DFT results

compound  space group  theory  peak center of the strongest Raman line [cm-1]  integrated intensity of the strongest Raman line as a percentage of the total  absolute Raman efficiency of the dominant peak [×10⁻⁹ per cm per sr]  Raman efficiency (total) [×10⁻⁹ per cm per sr]  average electronic dielectric constant
Cd₄SeS₃  Pmn2₁, no. 31  r2SCAN+rVV10 and r2SCAN  245  15  28  190  5.63
AsPO₅  P2₁2₁2₁, no. 19  DFT (r2SCAN)  521  24  110  450  3.08
RbOH·H₂O  Cmc2₁, no. 36  DFT (r2SCAN)  3679  29  52  180  2.31
InCl  Cmcm, no. 63  r2SCAN+rVV10 and r2SCAN  50  40  3300  8300  6.38
BaBiO(BO3)  Pnma  DFT (r2SCAN)  227  28  320  1100  3.83
Sr2(NO3)(OH)3  P-62m  DFT (r2SCAN)  54  72  400  560  2.70
Cu₂TeS₃  Cc, no. 9  DFT (r2SCAN)  325  29  49000  170000  11.66